Simulation summary

DFT-r2SCAN gives cubic CuGaCr4S8 (F-43m) (absolute temperature 300 K) a third- to second-order force ratio F_3/F_2 in percent at classical thermal displacements of 16, a 4ph percentage of the scattering rate of heat-carrying modes of 6 and a Wigner coherence term as a percentage of total κ_L of 1.
DFT-r2SCAN gives L10 MnGa (P4/mmm) (at 300 K) a third- to second-order force ratio F_3/F_2 in percent at classical thermal displacements of 18, a 4ph percentage of the scattering rate of heat-carrying modes of 17 and a Wigner coherence term as a percentage of total κ_L of 0.00.
DFT-r2SCAN predicts that D022 TaAl3 (absolute temperature 300 K) has a third- to second-order force ratio F_3/F_2 in percent at classical thermal displacements of 11, a 4ph percentage of the scattering rate of heat-carrying modes of 5 and a Wigner coherence term as a percentage of total κ_L of 0.00.
DFT-r2SCAN gives rhombohedral AuInO2 (R-3m) (absolute temperature 600 K) a third- to second-order force ratio F_3/F_2 in percent at classical thermal displacements of 27, a 4ph percentage of the scattering rate of heat-carrying modes of 23 and a Wigner coherence term as a percentage of total κ_L of 1.